r2SCAN meta-GGA gives BaRu2Ge2B [P4/mmm] a L* value of 71, a CIE a* of 3, a b* coordinate in CIELAB colour space of 10 and a chroma C* of 10.